Simulation summary

With DFT-PBEsol, we obtain for the Pt-supported Co₃/Pd₁/Ag₁ film (layers listed bottom to top) a strain energy of the magnetic and capping layers of 2.51 J/m2.